Simulation summary

non-crystalline Al₄₂.₈₆O₄₂.₈₆N₁₄.₂₉, Ti(Al), mean over sites / HSE06 (remark: this method missed its lab check in oxides; a learned potential made the glass; only 2 of 6 sites gave a value) / vertical defect level above Ev, charge state 0 to -1: 5.34 eV / vertical transition level (0 → -1), depth below the conduction band minimum: -0.70 eV